First-principles data

compound & symmetry & theory & remark & result \\
\hline
Mg2In2S5 & P-3m1 & r2SCAN+rVV10 & - & total magnetic moment 0.00 μB per formula unit \\
Fe4Rh5Zn & P4/mmm & r2SCAN+rVV10 & another spin order may be lower & magnetic moment per formula unit 18.10 μB \\
AgSbTe & P2$_{1}$/c & r2SCAN+rVV10 & - & total spin moment 0.00 μB per formula unit \\
AgMgGaTe$_{3}$ (silver magnesium gallium telluride) & Cm & r2SCAN+rVV10 & - & total magnetization per formula unit 0.00 μB \\
Ba$_{4}$SrPtTl$_{2}$ intermetallic & Fmmm & GGA-PBE & - & magnetic moment 0.00 μB/formula unit \\
La$_{2}$Bi$_{4}$O$_{9}$ (lanthanum bismuth oxide) & C2 & r²SCAN & - & net magnetic moment 0.00 μB per formula unit \\
Mg10ZnO10(OH)F & R3m & r2SCAN+rVV10 & - & net magnetic moment 0.00 μB per formula unit \\
B2 NiMn & - & AM05 & - & total magnetic moment 4.28 μB/formula unit \\
LuHfN$_{2}$ (lutetium hafnium nitride) & R$\bar{3}$m & GGA-PBEsol & - & magnetic moment 0.00 μB per formula unit \\
BaNbO$_{2}$N & P4/mmm & r2SCAN+rVV10 & - & net magnetic moment 0.00 μB per formula unit \\
CsPt$_{2}$Se$_{2}$ (cesium platinum selenide) & R$\bar{3}$m & HSEsol & - & magnetic moment 0.00 μB per formula unit \\
ureyite (NaCrSi$_{2}$O$_{6}$) & - & HSE & the magnetic order is undecided & total magnetic moment per formula unit 3.0 μB \\
Cd$_{5}$OS$_{4}$ & I$\bar{4}$ & r2SCAN+rVV10 & - & total spin moment 0.00 μB/formula unit \\
kesterite Ag₂ZnGeS₄ & I-4 & HSEsol & - & total spin moment 0.00 μB/formula unit \\
Ta$_{2}$VB$_{3}$O$_{12}$ & I4$_{1}$/amd & r²SCAN & - & magnetic moment 0.00 μB per formula unit \\
MnSn$_{2}$I$_{6}$ (manganese tin iodide) & C2/m & optB88-vdW & - & total magnetic moment per formula unit 0.00 μB \\
CdNpF$_{6}$ (cadmium neptunium fluoride) & Fm$\bar{3}$m & r2SCAN+U & - & total spin moment 3.00 μB/formula unit \\
CuMgNi$_{2}$O$_{4}$ (copper magnesium nickel oxide) & I4/mmm & r2SCAN+U & the magnetic order is undecided & total magnetic moment 0.00 μB/formula unit \\
ThGaAl & P-6m2 & r²SCAN & - & magnetic moment 0.00 μB per formula unit \\
BaTi$_{4}$O$_{6}$ (barium titanium oxide) & Pmm2 & r2SCAN+U & - & total spin moment per formula unit 0.00 μB \\
MgMo$_{2}$O$_{4}$ (magnesium molybdenum oxide) & Fd$\bar{3}$m & HSE & - & total magnetization per formula unit 0.00 μB \\
BaZnOTe & P6$_{3}$mc & HSEsol & - & net magnetic moment 0.00 μB per formula unit \\
Be$_{6}$C$_{2}$N & P$\bar{3}$m1 & r²SCAN & - & net magnetic moment 0.00 μB per formula unit \\
Ti3NbAl2 & I4/mmm & r²SCAN & - & total moment μ$_{tot}$ 0.00 μB per formula unit \\